## K2Pa2Te5 (space group Cmce)
r²SCAN+rVV10 results
Pa spin moment magnitude (with SOC): 0.87 μB
net spin magnetisation including spin-orbit coupling: 1.86 μB per formula unit

## PdIrFe₂ (space group Pmmm)
r2SCAN results
Fe spin moment magnitude (with SOC): 3.28 μB

## Pt₉NiMg₂ (space group P4/mmm)
r2SCAN results
Ni spin moment magnitude (with SOC): 0.94 μB

## NpLaBa₂O₆ (space group P2₁/c)
r²SCAN+U results
Np spin moment magnitude (with SOC): 1.71 μB

## Pu₃PdRb₂O₁₂ (space group R3̄)
r²SCAN+U results
Pu spin moment magnitude (with SOC): 1.82 μB
net spin magnetisation including spin-orbit coupling: 5.70 μB per formula unit

## MnTl₂Br₂Cl₂ (space group C2/m)
r²SCAN+U+rVV10 results
Mn spin moment magnitude (with SOC): 4.43 μB

## Pa₂CmO₆ (space group P3̄m1)
r2SCAN results
Pa spin moment magnitude (with SOC): 0.29 μB
size of the spin moment μS per curium atom with spin-orbit interaction included: 6.29 μB
net spin magnetisation including spin-orbit coupling: 0.79 μB per formula unit

## MnSnP₂O₈ (space group P2₁/m)
r²SCAN+U results
Mn spin moment magnitude (with SOC): 4.17 μB

## RhGdLiSb (space group F4̄3m)
r2SCAN results
Gd spin moment magnitude (with SOC): 7.05 μB

## NpB₃H₁₂ (space group Fm3̄c)
r2SCAN results
Np spin moment magnitude (with SOC): 3.29 μB
net spin magnetisation including spin-orbit coupling: 3.89 μB per formula unit

## La₆CmO₁₂ (space group R3̄)
r2SCAN results
size of the spin moment μS per curium atom with spin-orbit interaction included: 4.35 μB
net spin magnetisation including spin-orbit coupling: 3.88 μB per formula unit

## VNi₃Te₂S₂ (space group Cmm2)
r2SCAN results
Ni spin moment magnitude (with SOC): 0.43 μB
V spin moment magnitude (with SOC): 0.25 μB
net spin magnetisation including spin-orbit coupling: 1.94 μB per formula unit

## ScAmSb (space group P4/nmm)
r²SCAN+rVV10 results
Am spin moment magnitude (with SOC): 6.57 μB
Sc spin moment magnitude (with SOC): 0.79 μB
net spin magnetisation including spin-orbit coupling: 8.74 μB per formula unit

## IrTi₂Hf (space group Immm)
r2SCAN results
Ti spin moment magnitude (with SOC): 0.49 μB

## CoU₂F₁₀·8H₂O (space group P2₁/c)
r²SCAN+U+rVV10 results
Co spin moment magnitude (with SOC): 2.65 μB
U spin moment magnitude (with SOC): 1.58 μB
net spin magnetisation including spin-orbit coupling: 3.00 μB per formula unit

## RuTl₂F₆ (space group C2/m)
r2SCAN results
Ru spin moment magnitude (with SOC): 1.15 μB

## Na2AgSnCl8 (space group P-1)
r²SCAN+rVV10 results
Ag spin moment magnitude (with SOC): 0.37 μB

## KYbC₂O₆ (space group C2/c)
r2SCAN results
Yb spin moment magnitude (with SOC): 0.84 μB
net spin magnetisation including spin-orbit coupling: 0.92 μB per formula unit

## NpBaRb₂S₄ (space group P2/m)
r²SCAN+rVV10 results
Np spin moment magnitude (with SOC): 2.80 μB
net spin magnetisation including spin-orbit coupling: 2.87 μB per formula unit

## Np₂RbF₁₁ (space group Ibam)
r2SCAN results
Np spin moment magnitude (with SOC): 1.63 μB

## RbHgPuCl6 (space group P-31c)
r²SCAN+U results
Pu spin moment magnitude (with SOC): 4.56 μB
net spin magnetisation including spin-orbit coupling: 4.86 μB per formula unit

## Ce3Y2ThN6 (space group C2/m)
r2SCAN results
Ce spin moment magnitude (with SOC): 0.62 μB

## PdSb₂O₆ (space group P3̄1m)
r2SCAN results
Pd spin moment magnitude (with SOC): 1.36 μB

## UYO₄ (space group R3̄m)
r²SCAN+U results
U spin moment magnitude (with SOC): 0.78 μB

## NiCrSb₂ (space group P3̄m1)
r2SCAN results
Cr spin moment magnitude (with SOC): 3.46 μB

## EuTl₂LiCl₆ (space group P2₁/c)
r²SCAN+rVV10 results
Eu spin moment magnitude (with SOC): 6.13 μB

## OsAlLi₄O₆ (space group C2)
r2SCAN results
Os spin moment magnitude (with SOC): 1.34 μB

## Mn₂Ti₃Hf (space group P4/mmm)
r2SCAN results
Mn spin moment magnitude (with SOC): 2.73 μB
net spin magnetisation including spin-orbit coupling: 2.34 μB per formula unit

## V₄HgCl₈ (space group C2/m)
r²SCAN+U results
V spin moment magnitude (with SOC): 2.49 μB

## Cu₂YSr₂TlO₇ (space group Pmm2)
r2SCAN results
Cu spin moment magnitude (with SOC): 0.49 μB

## IrRu₄Co (space group Amm2)
r2SCAN results
Co spin moment magnitude (with SOC): 1.73 μB

## NiMnSb₂ (space group P3̄m1)
r2SCAN results
Mn spin moment magnitude (with SOC): 3.85 μB